Within r²SCAN, Na3AlH6 (trisodium hexahydroaluminate) [P2_1/c] is found to have an elastic stiffness C11 of 62.8 GPa, an elastic stiffness C12 of 19.1 GPa, an elastic stiffness C13 of 19.0 GPa, an elastic stiffness C22 of 63.2 GPa, an elastic stiffness C23 of 18.5 GPa and an elastic stiffness C33 of 59.5 GPa.
Within r²SCAN, Al2Au4CuLa [R-3m] is found to have an elastic stiffness C11 of 183 GPa, an elastic stiffness C12 of 93.5 GPa, an elastic stiffness C13 of 77.6 GPa, an elastic stiffness C33 of 143 GPa, an elastic stiffness C44 of 36.8 GPa and an elastic stiffness C14 of -19.9 GPa.
C24H30N4O6P2 [P-1] was studied in r2SCAN+rVV10, where its elastic stiffness C24 equals 8.7 GPa, its elastic stiffness C25 equals 6.9 GPa, its elastic stiffness C26 equals 13.6 GPa, its elastic stiffness C34 equals 0.2 GPa, its elastic stiffness C35 equals 4.0 GPa and its elastic stiffness C36 equals 3.4 GPa.
Al3Hf2Mn [R-3m] was studied in r²SCAN, where its elastic stiffness C11 equals 251 GPa, its elastic stiffness C12 equals 50.2 GPa, its elastic stiffness C13 equals 59.3 GPa, its elastic stiffness C33 equals 249 GPa, its elastic stiffness C44 equals 100 GPa and its elastic stiffness C14 equals 0.0 GPa.
Within r2SCAN+rVV10, BaPdScSe3 [Pnma] is found to have an elastic stiffness C44 of 28.7 GPa, an elastic stiffness C55 of 20.6 GPa and an elastic stiffness C66 of 40.5 GPa.
Within r²SCAN, MgRh4Sn3 [I4/mmm] is found to have an elastic stiffness C11 of 223 GPa, an elastic stiffness C12 of 120 GPa, an elastic stiffness C13 of 139 GPa, an elastic stiffness C33 of 193 GPa, an elastic stiffness C44 of 55.6 GPa and an elastic stiffness C66 of 82.2 GPa.
C3H10ClN3S [P-1] was studied in r2SCAN+rVV10, where its elastic stiffness C11 equals 33.1 GPa, its elastic stiffness C12 equals 12.6 GPa, its elastic stiffness C13 equals 14.9 GPa, its elastic stiffness C22 equals 34.7 GPa, its elastic stiffness C23 equals 8.1 GPa and its elastic stiffness C33 equals 34.3 GPa.
CuIn5LaPt [Imm2] was studied in r²SCAN, where its elastic stiffness C44 equals 29.9 GPa, its elastic stiffness C55 equals 29.5 GPa and its elastic stiffness C66 equals 38.9 GPa.